First-principles data

Q: What does DFT-PBEsol give for monoclinic Sr2CrNbO6 (strontium chromium niobium oxide) (C2/m) (ferromagnetic (110) planes stacked antiferromagnetically)?
A: The magnetization M is 0.00 μB/atom.

Q: What does DFT (r2SCAN) give for tetragonal Sr4GeSe2 (I-42d)?
A: The magnetization M is 0.00 μB/atom.